Q: What does HSE06 give for Ba9Ca3Mo4N16 [P21]?
A: The theoretical smallest valence-to-conduction band separation at the same k-point is 3.04 eV and the theoretical energy gap including spin-orbit interaction is 3.04 eV.

Q: What does r2SCAN give for tetragonal Al4Ta2Y [I4/mmm]?
A: The number of 4d electrons per yttrium atom in filled states is 2.2, the yttrium 4d band centre (filled states only, Fermi level at zero) is -2.03 eV, the number of 5d electrons per tantalum atom in filled states is 4.2, the tantalum 5d band centre (filled states only, Fermi level at zero) is -1.88 eV, the number of 3p electrons per aluminum atom in filled states is 2.2 and the aluminum 3p band centre (filled states only, Fermi level at zero) is -2.91 eV.

Q: What does r²SCAN+U give for rhombohedral Mn4CaO8 [R-3m]?
A: The real permittivity ε′ at 633 nm is 5.3 and the imaginary dielectric function ε2(633 nm) is 1.1.

Q: What does PET-MAD-S 1.6 (machine-learned potential) give for orthorhombic CuCsSe [Cmcm]?
A: The volume per atom is 36.8 Å3/atom.

Q: What does r²SCAN+U give for monoclinic FeMnF5 [C2/c]?
A: The stiffness coefficient c44 is 15.9 GPa, the stiffness coefficient c55 is 61.1 GPa, the stiffness coefficient c66 is 14.7 GPa, the stiffness coefficient c15 is 56.3 GPa, the stiffness coefficient c25 is -21.6 GPa and the stiffness coefficient c35 is -15.7 GPa.

Q: What does r2SCAN give for orthorhombic Al8Rh2Ru [Immm]?
A: The volume per atom is 14.7 Å3/atom.

Task: estimate the r2SCAN result for monoclinic CoNbHfGe2 [C2/m] (+1% equibiaxial strain in (001)).
Answer: cell parameter a 9.568 Å, unit cell dimension b 3.969 Å, lattice parameter c 9.410 Å, ρ_calc 10.01 g/cm^3, mean NN distance 2.452 Å and minimum distance from Ge to its nearest neighbors 2.290 Å

Task: estimate the HSE06 result for hexagonal MoHfSi [P-62m] (remark: without LO-TO splitting).
Answer: ω_max(Γ) 408 1/cm

Task: estimate the derived from r²SCAN and from the RPA on the volume (on r²SCAN's orbitals) result for tetragonal AgBBr4 [I-4].
Answer: RPA contraction 4.9 %

Task: estimate the r²SCAN+U+rVV10 result for tetragonal VTl2Br4F2 [I4/mmm].
Answer: electric field gradient (EFG) Vzz at bromine nuclei 19.5 ×10²¹ V/m², ηQ(Br) 0.05, Br quadrupolar coupling constant CQ (absolute value) 146 MHz, maximum bromine nuclear quadrupole resonance (NQR) frequency 73.0 MHz, electric field gradient (EFG) Vzz at fluorine nuclei 3.02 ×10²¹ V/m² and ηQ(F) 0.00

Q: What does r2SCAN give for tetragonal Nb4Ta3Zr [P4/mmm]?
A: The resistivity × MFP, worst axis is 5.15 ×10⁻¹⁶ Ω m².

Task: estimate the r2SCAN result for orthorhombic Pt4Pd [Immm].
Answer: ρ_calc 19.4 g/cm^3

Task: estimate the SevenNet-0 (machine-learned potential) result for rhombohedral Al2Ga3P2Sb3 [R3m].
Answer: volume per atom 25.7 Å3/atom

Task: estimate the PBEsol+SOC result for 1T-IrTe2.
Answer: Tc using a Morel–Anderson pseudopotential μ* of 0.10 3.9 K and Tc using a Morel–Anderson pseudopotential μ* of 0.16 2.0 K

Task: estimate the r2SCAN result for a disordered solid solution of Cr0.25Zr0.75N [Fm-3m].
Answer: avg. NN spacing (Cr–N) 2.20 Å and avg. NN spacing (Zr–N) 2.27 Å

Task: estimate the HSE06 result for MgCdHg2Se4 [I-42m] (+0.8% uniaxial strain along [100]).
Answer: lowest optical phonon frequency at Γ (imaginary shown as negative) 26.36 1/cm

Task: estimate the HSE06 result for a (110)-oriented cubic AlNiMoTa surface [F-43m] (10.8-Å-thick slab) (remark: doubtful: it includes the strain energy of another functional's geometry).
Answer: specific surface energy 2.47 J/m2

Q: What does r2SCAN give for zircon-type NbBO4 (temperature: 600 K)?
A: The intragranular κ_lat along the a axis (grain size 100 nm) is 9.9 W/(m K), the intragranular κ_lat along the b axis (grain size 100 nm) is 9.9 W/(m K) and the lattice thermal conductivity along the c axis within a single 100 nm grain is 12 W/(m K).

Q: What does r2SCAN give for rhombohedral In2Pd3Mg2 [R-3m]?
A: The absorption cross section per unit volume of a small sphere in water from 400 to 700 nm is 33 μm²/μm³ and the absorption cross section per unit volume of a small sphere in water from 700 to 1350 nm is 2.9 μm²/μm³.

Task: estimate the HSE06+D3 result for a sheet of Hf2SnSe6 [P-31m] (3 layers).
Answer: theoretical direct band gap 1.299 eV

Task: estimate the r2SCAN result for tetragonal InCr2Si [P4/nmm].
Answer: site magnetic moment (max.) 2.35 Bohr magnetons, saturation magnetization 0.00 T and unsigned degree of spin polarisation at EF 0.00 %

Task: estimate the WC+SOC result for tetragonal Al3CuNiRu [P4mm].
Answer: mean density of states in a window of roughly ±0.2 eV centred on EF 0.385 states/eV per atom

Task: estimate the PET-MAD-S 1.6 (machine-learned potential) result for orthorhombic ordered Sb2Se0.5Te2.5 [Imm2] (at 3 GPa).
Answer: volume per atom 29.3 Å3/atom

Q: What does r2SCAN give for cubic IrLaP [P213]?
A: The absorption cross section per unit volume of a small sphere in water from 400 to 700 nm is 14 μm²/μm³ and the absorption cross section per unit volume of a small sphere in water from 700 to 1350 nm is 3.9 μm²/μm³.

Task: estimate the r²SCAN+U result for a neutral vacant S site in monoclinic NaFe3S2O14H6 [C2] (S-rich chemical potentials).
Answer: defect formation enthalpy ΔHf 8.80 eV

Task: estimate the HSE06 result for orthorhombic Ga2RhMg3 [Immm] (remark: doubtful: it relaxed to a cell whose proportions differ from the given one's by over 8%).
Answer: lowest optical phonon frequency at Γ (imaginary shown as negative) 72.73 1/cm

Task: estimate the r2SCAN result for orthorhombic AuSr2O3 [Immm].
Answer: Drude plasma frequency 3.34 eV, rms Fermi velocity ⟨v_F²⟩^(1/2) 9.78 ×10⁵ m/s, figure of merit ρ0λ 43.0 ×10⁻¹⁶ Ω m², lowest plasma frequency ωp 0.08 eV, largest principal value of ωp 5.78 eV and figure of merit ρλ along the optimal transport axis 14.4 ×10⁻¹⁶ Ω m²

Q: What does r²SCAN+rVV10 give for orthorhombic Bi3ZnBa2 [Pmm2]?
A: The absorptive part ε2 of the interband dielectric function averaged from 800 to 2500 nm is 15.

Q: What does LDA give for tetragonal Ca2KCsAs2 [P4mm]?
A: The direction-averaged hole mass mh (harmonic mean) is 0.772 m_e.

Q: What does r2SCAN give for LaCoAuGe2 [I-4m2]?
A: The saturation magnetization is 0.21 T and the degree of spin polarisation at the Fermi energy is 0.0 %.

Task: estimate the r2SCAN result for tetragonal Mn4MgGe3 [P4/nmm].
Answer: volume per atom 16.5 Å3/atom

Q: What does HSE06 give for monoclinic SnLi2GeSe4 [Cm]?
A: The theoretical band-gap energy is 2.10 eV.